Simulation summary

Pb4Ge7C5 (Pm) by PBEsol → volume of the unit cell 307.5 Å³, number of atoms in the cell 16
W3Sn (Pm-3n, no. 223) by LDA → volume of the unit cell (8 atoms) 129.6 Å³
GeSi3C3Sn (Cm, no. 8) by PBEsol → volume of the unit cell (16 atoms) 221.3 Å³, volume per atom 13.83 Å³
B2 CoAl by PBE → volume of the unit cell 23.16 Å³, number of formula units Z 1
GeSi3O8 (C2/m, no. 12) by MACE-MPA-0+D3(BJ) (machine-learned potential) → volume of the unit cell 200.3 Å³, number of formula units Z 2, volume per atom 8.345 Å³
AgNbO3 (I41, no. 80) by r²SCAN → volume of the unit cell (Z = 8) 625.2 Å³
ScYAl2N4 (Pm, no. 6) by PBEsol → volume of the unit cell 105.1 Å³, number of formula units Z 1
La3GaBr3 (Pm-3m) by PBE → volume of the unit cell 232.1 Å³, number of formula units Z 1
Sc2CoGa2 (Amm2, no. 38) by PBEsol → volume of the unit cell 166.5 Å³, number of formula units Z 2
Mg3Ti2VN6 (C2/m, no. 12) by r²SCAN → volume of the unit cell (24 atoms) 230.6 Å³
In4AlAs5 (Imm2) by r²SCAN → volume of the unit cell (20 atoms) 544.8 Å³
ScCo3As2 (C2/m, no. 12) by r²SCAN → volume of the unit cell (36 atoms) 487.1 Å³